According to r²SCAN, Ba3O4 (#63) has a cell volume of 543.8 Å³ and a number of atoms in the cell of 28. At the rVV10 level, A15 Nb3Pb (Pm-3n) shows a cell volume V of 158.6 Å³, a number of atoms in the cell of 8 and a volume per atom of 19.82 Å³. At the r²SCAN level, Hg2Cu (#71) shows a volume of the conventional unit cell (18 atoms) of 339.1 Å³ and a volume per atom of 18.84 Å³. According to HSEsol+SOC, Nb3TiB4 (#25) has a unit cell volume of 87.17 Å³ and a number of atoms in the cell of 8. According to r²SCAN, TaSr3LiO6 (#167) has a volume of the conventional unit cell (hexagonal axes, Z = 6) of 931.3 Å³. At the r²SCAN level, Tl4Pd11NiH3 (#123) shows a unit cell volume of 268.3 Å³ and a number of atoms in the cell of 19. According to CHGNet 0.3.0 (machine-learned potential), VTiO4 (#119) has a unit cell volume of 139.8 Å³ and a number of formula units Z of 2. At the optB86b-vdW level, SnGe4C7 (P3m1) shows a volume of the conventional unit cell of 140.8 Å³, a number of formula units Z of 1 and a volume per atom of 11.73 Å³. At the SevenNet-l3i5 (machine-learned potential) level, SrPtGa (P63/mmc) shows a volume of the unit cell of 149.4 Å³, a number of atoms in the cell of 6 and a volume per atom of 24.90 Å³. According to r2SCAN+D3(BJ)+SOC, In2Al2NAs3 (Cm) has a volume of the conventional unit cell (16 atoms) of 341.1 Å³ and a volume per atom of 21.32 Å³. At the r²SCAN level, L12 Pd3Y (#221) shows a volume of the unit cell (4 atoms) of 68.68 Å³ and a volume per atom of 17.17 Å³. According to PET-MAD-S 1.6 (machine-learned potential), SnIrNb6 (#200) has a unit cell volume (8 atoms) of 143.6 Å³ and a volume per atom of 17.95 Å³.